Simulation summary

* Cu1 F6 Ni1 (space group R-3): r2SCAN+U rms displacement along one axis at 298 K (Cu) 0.070 Å, rms displacement along one axis at 298 K (Ni) 0.070 Å, rms displacement along one axis at 298 K (F) 0.099 Å
* Fe1 O8 P2 Sn1 (space group P21/m): r2SCAN+U rms displacement along one axis at 298 K (Fe) 0.086 Å, rms displacement along one axis at 298 K (Sn) 0.068 Å, rms displacement along one axis at 298 K (P) 0.071 Å, rms displacement along one axis at 298 K (O) 0.090 Å